Calculations on Ca<sub>3</sub>Ru<sub>2</sub>O<sub>9</sub> in P-1 with r²SCAN with independent particles and HSE06's gap, at long wavelengths yield a Δn(ω→0) in the IPA of 0.211 and a zero-frequency IPA refractive index n(0) of 2.37.